MgIn<sub>2</sub>I<sub>4</sub> (space group P4<sub>2</sub>/mbc, no. 135) was studied in HSE06, where its theoretical direct gap E<sub>g</sub>^dir equals 2.70 eV.
Within HSE06, Li<sub>2</sub>Fe<sub>2</sub>TiO<sub>5</sub> (space group P1, no. 1) is found to have a theoretical direct gap E<sub>g</sub>^dir of 2.10 eV.